First-principles data

Calculations on Na$_2$Co$_2$(C$_2$O$_4$)$_3$·2H$_2$O in P2$_1$/c with r2SCAN+U+rVV10 yield a volume of the conventional unit cell of 609.8 Å³, a number of formula units Z of 2 and a volume per atom of 10.89 Å³.